Calculated properties

monoclinic Ge2Sb2SeTe4 (Cm, monoclinic), (010)-oriented surface, t_film = 8.9 Å / r2SCAN / surface energy 0.21 J/m²
triclinic YBi15O24 (P1, triclinic), (12-1)-oriented surface / r2SCAN / surface energy 0.27 J/m²
KAuTe2 (P4/mbm), (100) surface, 4.0 Å film / HSE06 / surface energy 0.13 J/m²
In2Te5(I) (Cc), (001) surface / r²SCAN+rVV10 / surface energy 0.16 J/m²